Simulation summary

FeGaRh2O6 (R3) (start: r²SCAN) was studied in spin-polarised G0W0 from r²SCAN (with r²SCAN+U's spin-orbit coupling added), where its spin–orbit-corrected G₀W₀(r²SCAN) bandgap equals 2.07 eV, its splitting between majority- and minority-spin CBMs in r²SCAN-based G0W0 with spin-orbit interaction equals 0.00 eV and its position of the lowest empty d state relative to the CBM from r²SCAN-based G₀W₀ with spin-orbit coupling equals 0.00 eV.
Within PBE0, CeRu4P12 (Im-3) is found to have a computed smallest direct gap of 0.89 eV. Experimentally, it has a band gap of 0.08 eV (filled skutterudite, NMR).
YVOSe2 (C2/m) (spin polarization neglected) was studied in PBEsol, where its cell parameter a equals 11.43 Å, its lattice parameter b equals 3.574 Å, its unit-cell parameter c equals 8.255 Å, its mass density equals 6.193 g/cm3 and its mean distance to the closest neighbouring atom equals 2.278 Å.
cadmium indium selenide (CdIn2Se4) (P-42m) was studied in r2SCAN (remark: signs depend on the cell's orientation), where its nonlinear optical coefficient d14 equals 38.3 pm/V.
Within r²SCAN+rVV10, PtIrI6Br (P312) is found to have an Ir–I nearest-neighbor distance of 2.67 Å, a Pt–I nearest-neighbor distance of 2.69 Å and an I–Br nearest-neighbor distance of 3.48 Å.
Ga3AlN4 (R3m) was studied in HSEsol+SOC (remark: without LO-TO splitting), where its highest-frequency Γ mode without LO–TO splitting equals 806 cm^-1.
Substitutional tellurium on the arsenic site in TaRuAs (F-43m) was studied in DD-RSH-CAM, where its charge-state transition level (+/0) referenced to the VBM equals 1.12 eV and its charge-state transition level (+/0) under the CBM equals 0.00 eV.
Within r2SCAN, MnCoNi4 (Pmm2) (remark: doubtful: two programs disagree under PBEsol) is found to have a magnetization M of 1.40 μB per atom.